Computed values

GGA-PBE run on SnCdSeTe (space group P4mm) finished: volume of the conventional unit cell (4 atoms) = 114.5 Å³
PET-OMat-S (machine-learned potential) run on RuCoIrSi6 (space group P3m1) finished: unit-cell volume (9 atoms) = 131.4 Å³
GGA-PBEsol run on Li2SbNbO6 (space group R3) finished: volume of the conventional unit cell (hexagonal axes, 30 atoms) = 312.8 Å³
LDA run on Sc3Al (space group I4/mmm) finished: unit cell volume = 161.1 Å³, number of atoms in the cell = 8
GGA-PBEsol run on FeCo5Ge3 (space group P6_3/mcm) finished: unit cell volume = 204.6 Å³, number of formula units Z = 2
rVV10 run on VSeCl (space group C2/m) finished: unit cell volume (12 atoms) = 244.7 Å³, volume per atom = 20.39 Å³
optB86b-vdW run on NiCuAl (space group Imm2) finished: volume of the unit cell (Z = 2) = 71.73 Å³
r2SCAN+rVV10 run on InSb (space group C2/m) finished: volume of the conventional unit cell = 566.4 Å³, number of atoms in the cell = 16
r2SCAN+rVV10 run on TaNbSb2 (space group I4/mmm) finished: cell volume V (16 atoms) = 362.7 Å³
r²SCAN run on KIOF4 (space group P1) finished: volume of the conventional unit cell (7 atoms) = 122.6 Å³, volume per atom = 17.52 Å³
r2SCAN+rVV10 run on Au2TeCl6 (space group C2/m) finished: cell volume V (Z = 2) = 535.7 Å³
PET-OMat-S (machine-learned potential) run on Ta3Pb (space group Cmcm) finished: volume of the unit cell (16 atoms) = 314.4 Å³
MACE-MPA-0 (machine-learned potential) run on CoNi3SiGe3 (space group Pm) finished: unit cell volume = 105.2 Å³, number of formula units Z = 1, volume per atom = 13.15 Å³
GGA-PBEsol run on V2Co3 (space group I4/mmm) finished: volume of the conventional unit cell (10 atoms) = 111.0 Å³
r²SCAN run on LiCa2AlAs2Se (space group P2/m) finished: unit cell volume (14 atoms) = 315.1 Å³
r2SCAN+U run on monoclinic MnGeO3 finished: cell volume V (Z = 8) = 476.8 Å³, volume per atom = 11.92 Å³
r²SCAN run on V2Mn3Al (space group P4/mmm) (remark: doubtful) finished: unit cell volume = 82.16 Å³, number of formula units Z = 1
GGA-PBEsol run on AlBiO4 (space group P-42_1m) finished: volume of the conventional unit cell = 137.1 Å³, number of formula units Z = 2
SevenNet-0 (machine-learned potential) run on TiWMoNi (space group F-43m) finished: unit cell volume = 234.0 Å³, number of atoms in the cell = 16
r²SCAN run on V2Pd3Au3 (space group Fmmm) finished: cell volume = 508.0 Å³, number of formula units Z = 4
r2SCAN+rVV10 run on Zr2Se5 (space group P21/m) finished: unit cell volume (Z = 2) = 331.2 Å³
PBEsol+SOC run on MgHfPtZn (space group F-43m) finished: volume of the unit cell = 265.4 Å³, number of formula units Z = 4
rev-vdW-DF2 run on Ba4BiTeSBr (space group I-4m2) finished: cell volume V (16 atoms) = 657.5 Å³
MACE-MPA-0 (machine-learned potential) run on Ba4SiGeS4Se4 (space group Pm) finished: unit-cell volume = 426.9 Å³, number of atoms in the cell = 14, volume per atom = 30.49 Å³
GGA-PBEsol run on Sc3Zr3OsSb2 (space group P-62m) finished: unit-cell volume = 194.1 Å³, number of atoms in the cell = 9, volume per atom = 21.57 Å³
r2SCAN+rVV10 run on Tl2TeSe3 (space group C2/c) finished: cell volume = 709.0 Å³, number of formula units Z = 4
r²SCAN run on Ni15Ti4O24 (space group Cm) finished: cell volume V = 859.1 Å³, number of atoms in the cell = 86
GGA-PBE run on HfTi3O8 (space group Cmmm) finished: conventional cell volume (24 atoms) = 267.7 Å³
r2SCAN+D3 run on La2CuI2 (space group R-3m) finished: unit cell volume (hexagonal axes, 15 atoms) = 535.2 Å³
HISS run on Pb6S2Te3Se (space group Cm) finished: unit cell volume = 740.0 Å³, number of atoms in the cell = 24, volume per atom = 30.83 Å³
PET-MAD-S 1.6 (machine-learned potential) run on BaLiCuSi (space group R3m) finished: conventional cell volume (hexagonal axes, Z = 3) = 266.7 Å³
MACE-MPA-0 (machine-learned potential) run on Ca2Bi2S7 (space group Imma) finished: unit cell volume = 1112 Å³, number of formula units Z = 4, volume per atom = 25.28 Å³